Calculated properties

According to DFT (r2SCAN), the (010) surface of Rb3PO4 in Pnma (ending in Rb over O) has a specific surface energy of 0.40 J m⁻².